Computed values

Compound  Symmetry  Theory  Result
Cs2TeCl4Br2  I4/mmm  r²SCAN  unit cell volume 621.1 Å³; number of formula units Z 2; volume per atom 34.50 Å³
MnZr5  P4/mmm  r²SCAN  unit cell volume 131.4 Å³; number of atoms in the cell 6
Al3PtRh2Hf3  P-62m  MS-B86bl  unit cell volume 152.8 Å³; number of atoms in the cell 9
InSc7  Fm-3m  r²SCAN  unit-cell volume 777.4 Å³; number of atoms in the cell 32
Fe3Mn2  Fmmm  MEAM (force field)  unit cell volume 239.3 Å³; number of formula units Z 4; volume per atom 11.96 Å³
AlIn2As3  P3m1  DFT-LDA  unit cell volume 153.2 Å³; number of atoms in the cell 6; volume per atom 25.54 Å³
IrBaGe3  I4mm  r²SCAN  volume of the unit cell (10 atoms) 213.1 Å³
SiGe  Cm  GGA-PBE  unit cell volume 537.3 Å³; number of atoms in the cell 24
Rh2CaGe2  I4/mmm  MACE-MPA-0 (machine-learned potential)  cell volume 184.0 Å³; number of atoms in the cell 10
GePb4C4Sn  I-4  PET-OMat-S (machine-learned potential)  volume of the unit cell 415.8 Å³; number of atoms in the cell 20
Ta6W  R-3  PET-OMAD-S (machine-learned potential)  unit cell volume (hexagonal axes, Z = 3) 364.1 Å³
GaLiO2  P3m1  SevenNet-l3i5 (machine-learned potential)  unit cell volume (Z = 1) 44.57 Å³
CaC6  R-3m  GGA-PBEsol  unit cell volume (hexagonal axes, Z = 3) 215.6 Å³
Ga3PdV4  P-4m2  GGA-PBEsol  unit cell volume 109.1 Å³; number of atoms in the cell 8; volume per atom 13.64 Å³
Os3W  P63/mmc  r²SCAN  cell volume (8 atoms) 115.6 Å³
TiScNO2  I212121  MACE-MPA-0 (machine-learned potential)  conventional cell volume (Z = 4) 220.9 Å³; volume per atom 11.05 Å³
NbPd2Sn  Fm-3m  GGA-PBEsol  unit cell volume (Z = 4) 267.6 Å³; volume per atom 16.73 Å³
Zn4CdO5  I-4m2  r²SCAN  unit-cell volume (20 atoms) 251.8 Å³
Zn4Ba3Si4  Immm  r²SCAN  conventional cell volume 524.7 Å³; number of atoms in the cell 22
Pb4B2O10S  P21/c  SCAN  cell volume (Z = 4) 993.5 Å³; volume per atom 14.61 Å³
PtLiF6  R-3  AM05  cell volume V (hexagonal axes, Z = 3) 284.4 Å³; volume per atom 11.85 Å³
RbYTe2O6  P21/c  r²SCAN  unit cell volume (Z = 2) 365.4 Å³; volume per atom 18.27 Å³
Al3As2Sb  P3m1  r²SCAN  volume of the unit cell 150.0 Å³; number of formula units Z 1
Ta4N2PAs  P-6m2  HSE  volume of the unit cell 108.3 Å³; number of atoms in the cell 8